Computed values

phenacite (Be2SiO4), temperature: 300, mass of: Si, mass: 128.0 by Boltzmann equation in r²SCAN, with Si's mass set to 128 => average lattice thermal conductivity at room temperature (BTE, r2SCAN) with the atomic mass of one element changed 46.09 W/m·K, maximum directional κL at room temperature from the r2SCAN phonon Boltzmann transport equation with one element's mass modified 55.92 W/m·K, minimum over directions of the lattice thermal conductivity κl at room temperature from r2SCAN Boltzmann transport with mass substitution on one element 41.18 W/m·K, ratio of maximum to minimum directional lattice thermal conductivity at room temperature from the Boltzmann transport equation with r2SCAN and an altered atomic mass for one element 1.36, orientationally averaged lattice thermal conductivity κl at room temperature with monoisotopic elements and mass substitution on one species (Peierls–Boltzmann equation, r2SCAN) 47.86 W/m·K, average phonon linewidth-to-frequency ratio at room temperature from the r2SCAN Boltzmann transport equation with the mass of one element modified 0.37 %
BaSr2Nb4O8Te (P2_1/m), temperature: 300, mass of: Ba, mass: 40.1 by Boltzmann equation in r²SCAN, with Ba's mass set to 40.1 => average lattice thermal conductivity at room temperature (BTE, r2SCAN) with the atomic mass of one element changed 7.17 W/m·K, maximum directional κL at room temperature from the r2SCAN phonon Boltzmann transport equation with one element's mass modified 10.15 W/m·K, minimum over directions of the lattice thermal conductivity κl at room temperature from r2SCAN Boltzmann transport with mass substitution on one element 1.74 W/m·K, ratio of maximum to minimum directional lattice thermal conductivity at room temperature from the Boltzmann transport equation with r2SCAN and an altered atomic mass for one element 5.81, orientationally averaged lattice thermal conductivity κl at room temperature with monoisotopic elements and mass substitution on one species (Peierls–Boltzmann equation, r2SCAN) 7.22 W/m·K, average phonon linewidth-to-frequency ratio at room temperature from the r2SCAN Boltzmann transport equation with the mass of one element modified 0.88 %
CuTaS3 (Pnma), temperature: 300, mass of: Ta, mass: 51.0 by Boltzmann equation in r²SCAN, with Ta's mass set to 51 => average lattice thermal conductivity at room temperature (BTE, r2SCAN) with the atomic mass of one element changed 7.80 W/m·K, maximum directional κL at room temperature from the r2SCAN phonon Boltzmann transport equation with one element's mass modified 14.41 W/m·K, minimum over directions of the lattice thermal conductivity κl at room temperature from r2SCAN Boltzmann transport with mass substitution on one element 4.42 W/m·K, ratio of maximum to minimum directional lattice thermal conductivity at room temperature from the Boltzmann transport equation with r2SCAN and an altered atomic mass for one element 3.26, orientationally averaged lattice thermal conductivity κl at room temperature with monoisotopic elements and mass substitution on one species (Peierls–Boltzmann equation, r2SCAN) 7.87 W/m·K, average phonon linewidth-to-frequency ratio at room temperature from the r2SCAN Boltzmann transport equation with the mass of one element modified 1.61 %